Calculated properties

crystal & symmetry & system & functional & remark & result \\
\hline
Li2Co2(SO4)3 & Pbcn & - & r2SCAN+U & - & calculated least direct gap 3.66 eV \\
HfNbAl6 intermetallic & P4/mmm & - & r2SCAN & - & unscreened plasma energy of free electrons 3.00 eV; least unscreened plasma energy over polarisations 2.56 eV; lowest plasmon 17.17 eV; sunlight absorbed by an opaque piece 48 %; daylight through a 10 nm film 18 %; width of hyperbolic range 0.00 eV \\
C15H12F2N4O & P-1 & - & r2SCAN+rVV10 & - & mean Bader basin volume (C) 10.0 Å³; mean Bader basin volume (H) 6.0 Å³; mean Bader basin volume (O) 17.2 Å³; mean Bader basin volume (N) 13.1 Å³; mean Bader basin volume (F) 15.6 Å³ \\
TaNiSe5 & Cmcm & - & r2SCAN+rVV10 & metallic, and in good metals electrons carry most of the heat & bulk over shear modulus 2.17; longitudinal sound speed 3.11 km/s; transverse sound speed 1.66 km/s; mean sound speed 1.86 km/s; Debye temperature 199 K; minimum lattice thermal conductivity 0.46 W/(m K) \\
RhTe6I3 & R-3c & Se replacing I, at the chemical potentials of the host's decomposition phases & r2SCAN+rVV10 with HSE06 band edges & further charges may be stable & formation energy with Fermi level at valence band top (charge 0) 0.68 eV; formation energy with Fermi level at valence band top (charge -1) 1.07 eV \\
ZrTa(PO4)3 & R3c & at 300 kelvin & r2SCAN & - & cubic forces at classical thermal displacements percent of harmonic 13 \\
PbSn2GeBr8 & P2/m & - & r2SCAN+rVV10 shifted to the HSE06 gap & - & refractive index at 589 nm (along b) 2.52; refractive index at 589 nm (at 6° from c) 2.68; refractive index at 589 nm (nearly perpendicular to the bc plane) 2.70 \\
NaSeH & R3m & - & r2SCAN & - & electron density of states mass 0.29 m_e; effective density of conduction states at 300 K 3.9e+18 per cm³; distance to the next conduction band 3.41 eV; hole mass 1.1 m_e; hole density of states mass 5.3 m_e; effective density of valence states at 300 K 3.1e+20 per cm³ \\
Cu2AlBSe4 & I-4 & - & r2SCAN & - & density 5.20 g/cm³; energy above competing phases 35 meV/atom; cohesive energy 3.92 eV/atom \\
Y2Ga2Al & C2/m & - & r2SCAN & - & shear modulus 53.3 GPa; Young's modulus 130 GPa; Poisson ratio 0.22; density 5.26 g/cm³; hydrostatic bulk modulus 77.8 GPa; universal anisotropy index 0.30 \\
AsPoBr & P3m1 & - & r2SCAN+rVV10 & - & mean Bader basin volume (As) 21.9 Å³; mean Bader basin volume (Po) 33.3 Å³; mean Bader basin volume (Br) 32.3 Å³ \\
Zr3Co4Ga2 intermetallic & C2/m & - & r2SCAN & - & calculated band gap 0.00 eV \\
Ta7Al & Im-3m & - & PBEsol & - & bulk modulus 200 GPa \\
amorphous Si0.5Ca0.27Al0.23O1.61 & - & - & r2SCAN+rVV10 & a learned potential made the glass & density 2.65 g/cm³ \\
ordered HfS0.6SeTe0.4 & P3m1 & - & r2SCAN+D3(BJ) & - & lattice constant a 3.750 Å; lattice constant c 31.24 Å; density 7.151 g/cm³; mean distance to the nearest neighbour 2.653 Å; shortest distance from Te to its first shell of neighbours 2.864 Å; longest distance from Te to its first shell of neighbours 2.865 Å \\
K2LiSbBr6 & R-3 & - & r2SCAN+SOC & - & valence spin splitting 0.00 meV; valence spin splitting coefficient α 0.00 eV Å; conduction spin splitting 0.00 meV; conduction spin splitting coefficient α 0.00 eV Å \\
WMoC & P21/c & - & r2SCAN & - & electrons per atom (filled shells, W 5d) 4.8; band centre from the Fermi level (filled shells, W 5d) -3.82 eV; electrons per atom (filled shells, Mo 4d) 5.1; band centre from the Fermi level (filled shells, Mo 4d) -3.54 eV; electrons per atom (filled shells, C 2p) 3.2; band centre from the Fermi level (filled shells, C 2p) -5.86 eV \\
Pb2SCl2 & P-3m1 & - & r2SCAN+rVV10 & - & nearest neighbours (Pb–Cl) 2.89 Å; nearest neighbours (Pb–S) 3.00 Å \\
TiFe2Co intermetallic & F-43m & - & r2SCAN & - & elastic constant (C11) 247 GPa; elastic constant (C12) 120 GPa; elastic constant (C44) 110 GPa \\
V3Mo3Sn2 intermetallic & R32 & - & r2SCAN & - & nearest neighbours (V–Mo) 2.50 Å; nearest neighbours (V–Sn) 2.76 Å \\
Ba2Ag6Ga3 & P-62m & - & r2SCAN & - & reflectance (450 nm) 61 %; reflectance (550 nm) 67 %; reflectance (633 nm) 65 %; reflectance (650 nm) 64 % \\
beryllium arsenide BeAs2 & C2/c & vacancy on the As sublattice, 4e Wyckoff site, (x, y, z) = (0, 0.07, 0.25) & DD-RSH-CAM & further charges may be stable & transition level above valence band (+1/0) 0.41 eV; transition level below conduction band (+1/0) 0.59 eV \\
sodium neodymium holmium telluride Na4NdHo3Te8 & R-3m & - & r2SCAN+rVV10 & - & distance to the next valence band 0.00 eV \\
Sr3CdPdO6 & R-3c & - & r2SCAN & - & energy above hull 0.0 meV/atom; cohesive energy 4.67 eV/atom; density 6.18 g/cm³ \\
zinc cobalt oxide Zn5Co19O32 & R3m & - & r2SCAN+U & - & energy above hull 0.0 meV/atom; density 6.18 g/cm³ \\
La6NiGa2 intermetallic & P-62m & - & r2SCAN & - & permittivity at 633 nm (ε1) -12; permittivity at 633 nm (ε2) 23 \\
Pt2Zn2Ga intermetallic & P-3m1 & - & r2SCAN & - & quadrupole coupling size (Ga) 44.5 MHz; highest NQR line (Ga) 22.2 MHz \\
ScZn17Al intermetallic & R3m & - & r2SCAN & - & electrons per atom (filled shells, Sc 3d) 2.4; band centre from the Fermi level (filled shells, Sc 3d) -1.58 eV; electrons per atom (filled shells, Zn 3d) 10; band centre from the Fermi level (filled shells, Zn 3d) -7.96 eV; electrons per atom (filled shells, Al 3p) 3.3; band centre from the Fermi level (filled shells, Al 3p) -3.56 eV \\
lutetium iron carbide LuFeC2 & Amm2 & - & r2SCAN & - & states at the Fermi level 0.41 per eV per atom \\
CaNiP4O12 & C2/c & - & r2SCAN+U & - & energy above hull 2 meV/atom; density 3.02 g/cm³ \\
LaAgSn2 & Cmcm & - & r2SCAN & - & unscreened plasma energy of free electrons 3.44 eV; least unscreened plasma energy over polarisations 2.16 eV; lowest plasmon 12.17 eV; plasmonic quality −ε1/ε2 at 633 nm 0.10; sunlight absorbed by an opaque piece 41 %; daylight through a 10 nm film 25 % \\
lanthanum gold zinc germanide La2Au3Zn4Ge & P-4m2 & - & r2SCAN & - & states at the Fermi level per eV per atom of its element (La 5d) 1.37; states at the Fermi level per eV per atom of its element (La 4f) 0.15; states at the Fermi level per eV per atom of its element (Au 5d) 0.075; states at the Fermi level per eV per atom of its element (Zn 3d) 0.011; states at the Fermi level per eV per atom of its element (Ge 4s) 0.035; states at the Fermi level per eV per atom of its element (Ge 4p) 0.33 \\